{"formula": "W3MoTe2Se6", "sg": "P-6m2", "case": "at 300 K", "xc": "r2SCAN+rVV10", "lattice thermal conductivity along the a axis [W m-1 K-1]": 44, "b-axis lattice thermal conductivity [W m-1 K-1]": 44, "phonon thermal conductivity parallel to c [W m-1 K-1]": 1.6}
{"formula": "Y2NiPdO6", "sg": "#14", "case": "evaluated at temperature T = 600 K", "xc": "r2SCAN+U", "lattice thermal conductivity along the a axis [W m-1 K-1]": 2.5, "b-axis lattice thermal conductivity [W m-1 K-1]": 3.1, "phonon thermal conductivity parallel to c [W m-1 K-1]": 2.6}
{"formula": "Zr2RuPtBi2", "sg": "I-42d", "case": "at 600 K", "xc": "r²SCAN", "phonon thermal conductivity [W m-1 K-1]": 4.1, "isotopically pure lattice thermal conductivity [W m-1 K-1]": 4.1, "κ_ph with boundary scattering for 100 nm grains [W m-1 K-1]": 2.7, "lattice component of thermal diffusivity [mm²/s]": 2.2, "heat capacity at constant volume (C_v) [MJ/(m³ K)]": 1.83, "heat-capacity-weighted relative anharmonic linewidth (% of phonon frequency)": 1.2}
{"formula": "KPtIO6", "sg": "#149", "case": "evaluated at temperature T = 300 K", "xc": "r²SCAN", "phonon thermal conductivity [W m-1 K-1]": 8.2, "isotopically pure lattice thermal conductivity [W m-1 K-1]": 8.3, "κ_ph with boundary scattering for 100 nm grains [W m-1 K-1]": 5.5, "lattice component of thermal diffusivity [mm²/s]": 4.2, "heat capacity at constant volume (C_v) [MJ/(m³ K)]": 1.97, "heat-capacity-weighted relative anharmonic linewidth (% of phonon frequency)": 1.2}
{"formula": "RbAgThSe3", "sg": "#63", "case": "evaluated at temperature T = 300 K", "xc": "r2SCAN+rVV10", "lattice thermal conductivity along the a axis [W m-1 K-1]": 2.3, "b-axis lattice thermal conductivity [W m-1 K-1]": 0.57, "phonon thermal conductivity parallel to c [W m-1 K-1]": 1.8}
{"formula": "half-Heusler DyPtSb", "case": "evaluated at temperature T = 600 K", "xc": "r²SCAN", "phonon thermal conductivity [W m-1 K-1]": 2.7, "isotopically pure lattice thermal conductivity [W m-1 K-1]": 2.7, "κ_ph with boundary scattering for 100 nm grains [W m-1 K-1]": 2.1, "lattice component of thermal diffusivity [mm²/s]": 1.5, "heat capacity at constant volume (C_v) [MJ/(m³ K)]": 1.74, "heat-capacity-weighted relative anharmonic linewidth (% of phonon frequency)": 2.0}
{"formula": "β-TeO2", "case": "evaluated at temperature T = 300 K", "experimental value": "TeO2 (paratellurite, P41212): thermal conductivity = 3 W/(m K) (single crystal)", "xc": "r2SCAN+rVV10", "phonon thermal conductivity [W m-1 K-1]": 4.0, "isotopically pure lattice thermal conductivity [W m-1 K-1]": 4.0, "κ_ph with boundary scattering for 100 nm grains [W m-1 K-1]": 3.0, "lattice component of thermal diffusivity [mm²/s]": 1.8, "heat capacity at constant volume (C_v) [MJ/(m³ K)]": 2.15, "heat-capacity-weighted relative anharmonic linewidth (% of phonon frequency)": 2.3}
{"formula": "LuV2O6", "sg": "#2", "case": "evaluated at temperature T = 300 K", "xc": "r2SCAN+U", "lattice thermal conductivity along the a axis [W m-1 K-1]": 4.0, "b-axis lattice thermal conductivity [W m-1 K-1]": 4.1, "phonon thermal conductivity parallel to c [W m-1 K-1]": 5.5}
{"formula": "Sr6AlIr2O12", "sg": "#12", "case": "evaluated at temperature T = 300 K", "xc": "r²SCAN", "lattice thermal conductivity along the a axis [W m-1 K-1]": 3.1, "b-axis lattice thermal conductivity [W m-1 K-1]": 4.2, "phonon thermal conductivity parallel to c [W m-1 K-1]": 3.2}
{"formula": "LaP5", "sg": "P21/m", "case": "at 600 K", "xc": "r²SCAN", "lattice thermal conductivity along the a axis [W m-1 K-1]": 1.4, "b-axis lattice thermal conductivity [W m-1 K-1]": 1.8, "phonon thermal conductivity parallel to c [W m-1 K-1]": 0.89}
{"formula": "AgMgAsO4", "sg": "I-4", "case": "at 300 K", "xc": "r²SCAN", "phonon thermal conductivity [W m-1 K-1]": 1.9, "isotopically pure lattice thermal conductivity [W m-1 K-1]": 1.9, "κ_ph with boundary scattering for 100 nm grains [W m-1 K-1]": 1.5, "lattice component of thermal diffusivity [mm²/s]": 0.94, "heat capacity at constant volume (C_v) [MJ/(m³ K)]": 2.01, "heat-capacity-weighted relative anharmonic linewidth (% of phonon frequency)": 4.1}
{"formula": "Bi7O5F11", "sg": "#5", "case": "evaluated at temperature T = 300 K", "xc": "r²SCAN", "lattice thermal conductivity along the a axis [W m-1 K-1]": 1.1, "b-axis lattice thermal conductivity [W m-1 K-1]": 0.99, "phonon thermal conductivity parallel to c [W m-1 K-1]": 1.5}